Simulation summary

FeCoC [P21212] (2 + 2 superlattice) was studied in PBEsol+DMFT, where its electronic heat capacity coefficient equals 19.431 mJ/(mol K²).